Calculated properties

We ran r2SCAN with HSE06 band edges on a Li-on-Ta antisite defect in Li₅TaO₅ [C2/m, #12] (remark: further charges may be stable) and found that its transition level above valence band (-3/-4) is 3.46 eV and its transition level below conduction band (-3/-4) is 1.90 eV.

We ran hybrid DFT (HSE06) on B on Si's site in Sr2GaSiP [P21/m] and found that its transition level above valence band (0/-1) is 0.32 eV and its transition level below conduction band (0/-1) is 0.13 eV.

We ran hybrid DFT (HSE06) on F on O's site in YSc3O6 [P21/m] (site 2e at 0.12 0.25 0.96) and found that its transition level above valence band (+1/0) is 4.23 eV and its transition level below conduction band (+1/0) is 0.04 eV.

We ran hybrid DFT (HSE06) on interstitial K in HfO2 [Pca21] (remark: further charges may be stable) and found that its transition level above valence band (+1/0) is 4.77 eV and its transition level below conduction band (+1/0) is 1.31 eV.

We ran hybrid DFT (HSE06) on Ti on Nb's site in Ba3Nb2O2(PO4)4 [P-1] (remark: further charges may be stable) and found that its transition level above valence band (+1/-1) is 1.25 eV and its transition level below conduction band (+1/-1) is 3.64 eV.

We ran r2SCAN with HSE06 band edges on a Co atom occupying a Sc lattice site in SrCuScSe₂S [Cmcm, #63] and found that its transition level above valence band (0/-1) is 0.07 eV and its transition level below conduction band (0/-1) is 1.54 eV.

When Eu on La's site in LaMg2NbN4 [Pmn21] is calculated with r2SCAN with HSE06 band edges, the transition level above valence band (0/-1) is 2.07 eV and the transition level below conduction band (0/-1) is 1.44 eV.

When a Zr atom occupying an Y lattice site in xenotime YPO₄ [I4₁/amd, #141] is calculated with r2SCAN with HSE06 band edges, the transition level above valence band (+1/0) is 5.18 eV, the transition level below conduction band (+1/0) is 2.64 eV and the transition level above valence band (0/-1) is 7.64 eV.

We ran r2SCAN with HSE06 band edges on a vacant F site in Ba₂InO₃F [P4/nmm, #129] (remark: further charges may be stable) and found that its transition level above valence band (+1/0) is 2.66 eV, its transition level below conduction band (+1/0) is 0.96 eV, its transition level above valence band (0/-1) is 3.28 eV and its transition level below conduction band (0/-1) is 0.34 eV.

When a P atom occupying a S lattice site in ZrS₃ [P2₁/m, #11] (2e Wyckoff site, (x, y, z) = (0.03, 0.25, 0.83)) is calculated with hybrid DFT (HSE06), the transition level above valence band (+3/+2) is 0.38 eV, the transition level below conduction band (+3/+2) is 1.60 eV, the transition level above valence band (+2/+1) is 0.47 eV, the transition level below conduction band (+2/+1) is 1.51 eV, the transition level above valence band (+1/0) is 1.17 eV and the transition level below conduction band (+1/0) is 0.81 eV.

We ran hybrid DFT (HSE06) on interstitial N in YAl3N4 [Cm] and found that its transition level above valence band (+3/+2) is 0.67 eV, its transition level below conduction band (+3/+2) is 3.07 eV, its transition level above valence band (0/-1) is 1.97 eV, its transition level below conduction band (0/-1) is 1.77 eV, its transition level above valence band (-1/-3) is 3.53 eV and its transition level below conduction band (-1/-3) is 0.21 eV.

When a Li atom occupying a Mg lattice site in BaCaMgAsP [Cmc2₁, #36] is calculated with r2SCAN+rVV10 with HSE06 band edges, the transition level above valence band (0/-1) is 0.02 eV and the transition level below conduction band (0/-1) is 1.29 eV.

We ran hybrid DFT (HSE06) on the Ge–Hf complex (Ge_Y–Hf_Y) in bixbyite Y₂O₃ and found that its transition level above valence band (+2/0) is 3.31 eV, its transition level below conduction band (+2/0) is 2.35 eV, its transition level above valence band (0/-1) is 4.80 eV, its transition level below conduction band (0/-1) is 0.86 eV, its transition level above valence band (-1/-2) is 5.08 eV and its transition level below conduction band (-1/-2) is 0.58 eV.

We ran r2SCAN with HSE06 band edges on a native O interstitial in KNb₃O₈ [Cmcm, #63] and found that its transition level above valence band (+1/0) is 1.57 eV, its transition level below conduction band (+1/0) is 2.56 eV, its transition level above valence band (0/-2) is 2.74 eV and its transition level below conduction band (0/-2) is 1.38 eV.

We ran r2SCAN with HSE06 band edges on interstitial Ca in Ca2ZnN2 [I4/mmm] (remark: further charges may be stable) and found that its transition level above valence band (+2/+1) is 0.68 eV, its transition level below conduction band (+2/+1) is 0.97 eV and its transition level above valence band (+1/0) is 1.47 eV.

We ran hybrid DFT (HSE06) on a Fe atom occupying a Nb lattice site in Rb₂AgNbS₄ [Fddd, #70] and found that its transition level above valence band (0/-1) is 1.23 eV, its transition level below conduction band (0/-1) is 1.90 eV, its transition level above valence band (-1/-2) is 2.13 eV and its transition level below conduction band (-1/-2) is 1.00 eV.

When a F atom occupying an O lattice site in K-phase YSiO₂N [C2/c, #15] (8f site at (0.14, 0.15, 0.2)) is calculated with hybrid DFT (HSE06) (remark: further charges may be stable; By its imaginary polar vibration the perfect crystal would distort at 0 K, and these numbers are for the undistorted form), the transition level above valence band (+1/-1) is 4.21 eV and the transition level below conduction band (+1/-1) is 1.56 eV.

When the Cl–F complex (Cl_O–F_O) in sapphire (Al₂O₃) is calculated with PBE0, the transition level above valence band (+2/0) is 7.19 eV and the transition level above valence band (0/-2) is 7.97 eV.

We ran r2SCAN with HSE06 band edges on Zn vacancy in ZnGaON [Pca21] and found that its transition level above valence band (-1/-2) is 1.93 eV and its transition level below conduction band (-1/-2) is 0.75 eV.

When a F atom occupying an O lattice site in stibioclaudetite (SbAsO₃) [P2₁/c, #14] (4e Wyckoff site, (x, y, z) = (0.02, 0.59, 0.67)) is calculated with hybrid DFT (HSE06), the transition level above valence band (+1/-1) is 2.89 eV and the transition level below conduction band (+1/-1) is 1.61 eV.

When a native Mg interstitial in Bi₂MgO₄ [C2/m, #12] is calculated with hybrid DFT (HSE06) (remark: further charges may be stable), the transition level above valence band (+2/+1) is 2.82 eV, the transition level below conduction band (+2/+1) is 0.41 eV, the transition level above valence band (+1/0) is 3.18 eV and the transition level below conduction band (+1/0) is 0.05 eV.

We ran hybrid DFT (HSE06) on Ca on Zr's site next to interstitial F in monoclinic ZrO2 [P21/c] (remark: Ca_Zr–F_i(-1) can rearrange into a lower defect; the host may rearrange around Ca_Zr–F_i(-1); Ca_Zr–F_i can rearrange into a lower defect) and found that its transition level above valence band (-1/-3) is 2.10 eV and its transition level below conduction band (-1/-3) is 3.11 eV.

We ran hybrid DFT (HSE06) on the Mg–H complex (Mg_Hf–Hᵢ) in HfZrO₄ [Pc, #7] (chemically ordered alloy) and found that its transition level above valence band (-1/-3) is 4.43 eV and its transition level below conduction band (-1/-3) is 1.15 eV.

We ran hybrid DFT (HSE06) on interstitial H in Ag₂SnSe₃ [Imm2, #44] and found that its transition level above valence band (+1/0) is 0.05 eV and its transition level below conduction band (+1/0) is 0.06 eV.

We ran hybrid DFT (HSE06) on a C atom occupying a Sc site in amorphous scandium-oxygen (40 at.% Sc and 60 at.% O) (mean across sites) (remark: this method failed its lab check; a learned potential made the glass) and found that its transition level above valence band (+1/0) is 4.56 eV, its transition level below conduction band (+1/0) is 0.93 eV, its transition level above valence band (0/-1) is 3.35 eV, its transition level below conduction band (0/-1) is 2.13 eV, its transition level above valence band (+1/-1) is 3.95 eV and its transition level below conduction band (+1/-1) is 1.53 eV.

When N on S's site in CsSmSiS4 [P212121] (site 4a at 0.11 0.25 0.85) is calculated with hybrid DFT (HSE06) (remark: 4f levels left out), the transition level above valence band (+1/0) is 1.10 eV, the transition level below conduction band (+1/0) is 2.72 eV, the transition level above valence band (0/-1) is 1.17 eV and the transition level below conduction band (0/-1) is 2.65 eV.

We ran r2SCAN with HSE06 band edges on a F atom occupying an O lattice site in YBiO₃ [R3c, #161] (remark: further charges may be stable) and found that its transition level above valence band (+1/0) is 3.19 eV and its transition level below conduction band (+1/0) is 1.11 eV.

We ran hybrid DFT (HSE06) on Te on Zn's site in ZnTe [F-43m] (remark: further charges may be stable) and found that its transition level above valence band (+2/+1) is 0.22 eV, its transition level below conduction band (+2/+1) is 2.10 eV, its transition level above valence band (+1/0) is 0.55 eV, its transition level below conduction band (+1/0) is 1.77 eV, its transition level above valence band (0/-2) is 1.53 eV and its transition level below conduction band (0/-2) is 0.79 eV.

When a vacant Se site in As₂SeS₂ [P2₁/c, #14] is calculated with DD-RSH-CAM (remark: further charges may be stable), the transition level above valence band (+2/0) is 0.88 eV, the transition level below conduction band (+2/0) is 1.07 eV, the transition level above valence band (0/-1) is 1.56 eV and the transition level below conduction band (0/-1) is 0.39 eV.

We ran hybrid DFT (HSE06) on Na vacancy in Na3Ag3W2O6F6 [R-3] (site 3a at 0 0 0) (remark: further charges may be stable) and found that its transition level above valence band (0/-1) is 0.73 eV and its transition level below conduction band (0/-1) is 3.29 eV.

When a Cl atom occupying an O lattice site in Ba₂GeO₄ [P2₁/c, #14] (4e Wyckoff site, (x, y, z) = (0.3, 0.51, 0.07)) is calculated with r2SCAN with HSE06 band edges, the transition level above valence band (+1/-1) is 4.17 eV and the transition level below conduction band (+1/-1) is 1.66 eV.

When Ge vacancy in Ba2Ge [Pnma] is calculated with hybrid DFT (HSE06) (remark: further charges may be stable), the transition level above valence band (+2/+1) is 0.30 eV, the transition level below conduction band (+2/+1) is 0.01 eV, the transition level above valence band (+1/0) is 0.31 eV and the transition level below conduction band (+1/0) is 0.00 eV.